Compound	Space group	Case	Method	Remark	Result
V6CoNi	Pm-3	-	DFT-r2SCAN	-	elastic constant C11 416 GPa; elastic constant C12 125 GPa; elastic constant C44 90.8 GPa
monoclinic Cr2NaK3O8	-	-	DFT-r2SCAN	-	nearest-neighbour bond length d(Cr–O) 1.62 Å; nearest-neighbour bond length d(Na–O) 2.34 Å; nearest-neighbour bond length d(K–O) 2.61 Å
intermetallic HfCo4Al3	P4/mmm, #123	-	DFT-r2SCAN	-	nearest-neighbour bond length d(Co–Al) 2.50 Å; nearest-neighbour bond length d(Hf–Co) 2.58 Å
HfZrO4	Pc	La on Hf's site next to Sr on Hf's site, an ordered alloy	PBE0	the host may rearrange around La_Hf–Sr_Hf(+2); the host may rearrange around La_Hf–Sr_Hf(+1)	(+2/+1) defect level above the top of the valence band 0.84 eV
In2GaAl2N5	R3m	-	DFT-HSE06	-	calculated Eg 1.84 eV
cesium rubidium tantalum telluride (Cs2RbTaTe4)	I-42m, #121	-	r²SCAN+rVV10	-	E_above_hull 55 meV atom⁻¹; E_coh 3.56 eV atom⁻¹; ρ 4.81 g/cc; formation enthalpy with spin-orbit coupling -0.964 eV atom⁻¹
intermetallic Pt3AgCu4	Pmm2, #25	-	EAM (force field)	-	mean atomic volume 13.2 Å3/atom
Co4Pd	Immm	-	EAM (force field)	-	Hill shear modulus 54.79 GPa; polycrystalline Young's modulus (Hill) 148.8 GPa; highest phonon frequency at q = 0 for the cell used in the calculation 284.5 cm-1; Poisson's ratio νH in the Hill approximation 0.358; longitudinal acoustic velocity (polycrystalline average) 5.128 km s⁻¹; S-wave velocity of the polycrystalline material 2.410 km s⁻¹
manganese palladium oxide (MnPd3O8)	R-3m, #166	temperature: 600 K	DFT-r2SCAN	-	phonon frequency below which 50% of the heat is carried 92 cm-1; phonon frequency below which 90% of the heat is carried 239 cm-1
TcCs2ICl5	I4mm, #107	-	DFT-HSE06	-	calculated smallest direct band-gap energy Eg,dir 2.62 eV
Bi2BaB4O10	P21/c, #14	B monovacancy, Wyckoff 4e, fractional coordinates (0.2, 0.13, 0.66), defect formation energy minimized over allowed chemical potentials	r²SCAN with HSE06 band edges	further charges may be stable	formation energy in the +3 charge state with the Fermi level at the valence band maximum 2.29 eV; formation energy in the +2 charge state with the Fermi level at the valence band maximum 2.52 eV; formation energy in the +1 charge state with the Fermi level at the valence band maximum 3.13 eV; formation energy in the 0 charge state with the Fermi level at the valence band maximum 4.34 eV; formation energy in the -1 charge state with the Fermi level at the valence band maximum 5.40 eV; formation energy in the -2 charge state with the Fermi level at the valence band maximum 7.65 eV
SnP2Se3S3	R3, #146	-	r²SCAN+rVV10	-	compression modulus 23 GPa
1L-Bi2Te3/WSi2 (110)	-	-	r²SCAN+rVV10	-	work per unit area to rigidly separate the interface 1.34 J m-2; out-of-plane spacing between the 2D layer and the electrode 2.73 Å; contact work function 4.33 eV; ΔE_vac on adding the sheet 0.0663 eV
Ti12RhAl3	P4/mmm	-	DFT-r2SCAN	-	ωp 1.75 eV; r.m.s. Fermi speed 1.32 ×10⁵ m/s; resistivity–mean free path product (ρλ) 23.5 ×10⁻¹⁶ Ω m²; lowest plasma frequency ωp 1.51 eV; largest principal value of ωp 1.85 eV; resistivity–mean free path product along the best axis 20.7 ×10⁻¹⁶ Ω m²
titanium tin platinum sulfide (TiSnPtS6)	P-31c, #163	-	r²SCAN+rVV10	-	mean atomic volume 21.1 Å3/atom
intermetallic Sr12Au6In	Im-3, #204	-	DFT-r2SCAN	-	elastic constant C11 39.1 GPa; elastic constant C12 12.7 GPa; elastic constant C44 5.5 GPa